Computed values

PbBi [P-6m2] was studied in PBE, where its unit cell volume equals 63.77 Å³ and its number of formula units Z equals 1.

Within PET-OMat-S (machine-learned potential), Cd4HgTe5 [Imm2, #44] is found to have a unit cell volume (20 atoms) of 729.9 Å³ and a volume per atom of 36.49 Å³.

1T-tantalum diselenide was studied in LDA, where its unit cell volume equals 61.01 Å³, its number of formula units Z equals 1 and its volume per atom equals 20.34 Å³.

Within PBEsol, LuAu2Sn [Fm-3m] is found to have a unit cell volume (16 atoms) of 322.8 Å³.

Al2B2N3As [Cm, #8] was studied in PBEsol, where its unit cell volume (16 atoms) equals 187.6 Å³ and its volume per atom equals 11.72 Å³.

Within rVV10, Y2Br4ICl [Cm, #8] is found to have a unit cell volume (16 atoms) of 563.2 Å³.

CdZn4Se4Te [R3m, #160] was studied in PET-MAD-S 1.6 (machine-learned potential), where its unit cell volume (hexagonal axes, 30 atoms) equals 747.9 Å³ and its volume per atom equals 24.93 Å³.

Within PBE, pyrite-type stannic oxide is found to have a unit cell volume (12 atoms) of 138.1 Å³ and a volume per atom of 11.51 Å³.

Within r²SCAN+rVV10, Sb2O2S [P21/m, #11] is found to have a unit cell volume of 211.7 Å³ and a number of formula units Z of 2.

CuSbF6 [P-31c] was studied in r2SCAN, where its unit cell volume (16 atoms) equals 224.8 Å³.

Within TM, GeSiO3 [Pm-3m, #221] is found to have a unit cell volume of 45.81 Å³ and a number of atoms in the cell of 5.

Within r2SCAN, Pd3Ga2O6 [C2/m, #12] is found to have a unit cell volume of 270.2 Å³, a number of formula units Z of 2 and a volume per atom of 12.28 Å³.

Within LDA, cubic magnesium stannide is found to have a unit cell volume of 295.4 Å³ and a number of atoms in the cell of 12.

Cu7Al [R-3m] was studied in PET-OMat-S (machine-learned potential), where its unit cell volume (hexagonal axes) equals 293.7 Å³, its number of formula units Z equals 3 and its volume per atom equals 12.24 Å³.

Within PET-MAD-S 1.6 (machine-learned potential), PdAuSn8 [C222, #21] is found to have a unit cell volume of 497.8 Å³ and a number of formula units Z of 2.

Rb2Li4Ac2BiSb3 [Cm, #8] was studied in PBEsol, where its unit cell volume (24 atoms) equals 754.1 Å³.

W3VSi8 [C2/m, #12] was studied in PBEsol, where its unit cell volume (Z = 2) equals 317.4 Å³.

Within r2SCAN, LuOs2Ge [Fm-3m, #225] is found to have a unit cell volume of 253.8 Å³ and a number of atoms in the cell of 16.

Cs2RhN2 [P-3m1, #164] was studied in r2SCAN, where its unit cell volume equals 140.0 Å³, its number of formula units Z equals 1 and its volume per atom equals 28.00 Å³.

LiSr2CuO4 [P4/mmm, #123] was studied in HSE06, where its unit cell volume equals 104.6 Å³ and its number of atoms in the cell equals 8.

Within MACE-MPA-0 (machine-learned potential), La12PdAuIn4 [P-62m, #189] is found to have a unit cell volume of 576.0 Å³ and a number of formula units Z of 1.

Cd3Sc3As3SeS2 [Cm, #8] was studied in PBEsol, where its unit cell volume equals 639.5 Å³ and its number of atoms in the cell equals 24.

Within MS-PBEl, Zr5NbN6 [P-6m2] is found to have a unit cell volume (12 atoms) of 141.8 Å³.

Dy2Co2Al [Immm, #71] was studied in r2SCAN, where its unit cell volume equals 185.0 Å³ and its number of atoms in the cell equals 10.